Calculated properties

At the DFT-PBEsol level, tetragonal Cu2MnSnTe4 (I-42m, #121) (remark: other calculations of this phase find no net moment) shows a total magnetic moment per formula unit of 4.50 Bohr magnetons.
According to DFT-r2SCAN, monoclinic Mg3O7Ru2 (C2/m, #12) (remark: the magnetic order is undecided) has a net moment of 0.00 μB/formula unit.
According to DFT-r2SCAN, VNiPd14 (P4/mmm) has a total magnetic moment of 2.00 μB per formula unit.
According to DFT-r2SCAN, rhombohedral Co2Mn3 (R-3m, #166) has a net magnetic moment of 0.00 μB/formula unit.
At the DFT-r2SCAN level, rhombohedral B2Ir5Y2 (R-3m, #166) shows a net moment of 0.00 μB/formula unit.
At the r2SCAN+U level, rhombohedral B3Ba3CrO9 (R-3, #148) shows a magnetic moment per formula unit of 3.00 μB.
According to DFT-PBEsol, Lu3InSe6 (Fdd2) has a total spin moment per formula unit of 0.00 μB.
At the PBEsol+U level, tetragonal F4KMnTl (I4mm, #107) (remark: another spin order may be lower) shows a total spin moment of 5.00 μB per formula unit.